r2SCAN+U run on FeGe2O4 [Imma] finished: energy above hull = 397 meV/atom, density = 5.31 g/cm³
HSE06 hybrid DFT run on Au5As (gold arsenide) [Amm2] finished: calculated band gap with spin-orbit coupling = 0.00 eV
r2SCAN meta-GGA run on YbTi2Al20 intermetallic [Fd-3m] finished: states at the Fermi level = 0.35 per eV per atom
r2SCAN+U run on Y3FeO6 (yttrium iron oxide) [Cmc2_1], absolute temperature 300 K finished: frequency below which heat is carried in 100 nm grains (50%) = 78 cm-1, frequency below which heat is carried in 100 nm grains (90%) = 227 cm-1
r2SCAN with HSE06 band edges run on Cu2Al2Se3S [C2], N substitutional on Se (N_Se), 4c (0.25, 0.73, 0.75) (remark: further charges may be stable) finished: transition level above valence band (0/-1) = 0.50 eV, transition level below conduction band (0/-1) = 1.96 eV
r2SCAN+rVV10 run on K3Fe2Se4 (potassium iron selenide) [Pnma], absolute temperature 300 K finished: cubic forces at classical thermal displacements percent of harmonic = 25, four phonon percent of heat carrying phonons scattering = 10, tunnelling percent of conductivity = 24
r2SCAN with spin–orbit coupling run on Cu3Mg2SbO6 [R-3c], n-type carriers finished: highest power factor over relaxation time (300 K) = 3.4 ×10¹⁰ W/(m K² s), highest power factor over relaxation time (600 K) = 9.7 ×10¹⁰ W/(m K² s), highest power factor over relaxation time (900 K) = 16 ×10¹⁰ W/(m K² s)
HSE06 with spin–orbit coupling run on Na4OI2 [I4/mmm], holes finished: highest power factor over relaxation time (300 K) = 8.4 ×10¹⁰ W/(m K² s), highest power factor over relaxation time (600 K) = 17 ×10¹⁰ W/(m K² s), highest power factor over relaxation time (900 K) = 18 ×10¹⁰ W/(m K² s)
SCAN+rVV10 run on Cs2PbHfSe4 [P2/m] finished: volume = 31.7 Å³/atom
HLE17 run on Ti7VC4 (titanium vanadium carbide) [R3m], Zr substitutional on Ti (Zr_Ti) (site 2 of 3), with 7.14% zirconium finished: density of states within about 0.4 eV of the Fermi level = 0.782 states/eV per atom
r2SCAN+rVV10 run on 50Ta2O5–31.8Bi2O3–18.2TiO2 glass (mol%) (remark: a learned potential made the glass) finished: density = 7.752 g/cm³, Young's modulus = 74.386 GPa, mean coordination of the cations = 5.741, mean bond length = 2.093 Å, formation energy = -2.599 eV/atom
r2SCAN meta-GGA run on Sc2SnSb (scandium tin antimonide) [Cmcm] finished: bulk modulus = 71 GPa